Calculated properties

formula & space group & method & electronic specific heat coefficient γ [mJ/(mol K²)] \\
\hline
Mo3Re & R-3m & PBEsol with the coupling to phonons & 16.33 \\